GGA-PBEsol gives monoclinic LaNbO₄ a unit cell volume (24 atoms) of 325.8 Å³ and a volume per atom of 13.58 Å³.

r²SCAN predicts that V (Fm-3m) has a unit cell volume (4 atoms) of 55.05 Å³ and a volume per atom of 13.76 Å³.

r2SCAN0 predicts that PbTaF7 (P21/m) has a conventional cell volume (Z = 2) of 240.8 Å³.

r²SCAN gives Al₅PBi₂Sb₂ (I-4m2, no. 119) a unit-cell volume of 568.5 Å³ and a number of formula units Z of 2.